First-principles data

Compound	Symmetry	Method	Conventional cell volume [Å³]	Number of atoms in the cell
baddeleyite-type NbNO	P21/c	SevenNet-0+D3(BJ) (machine-learned potential)	130.9	12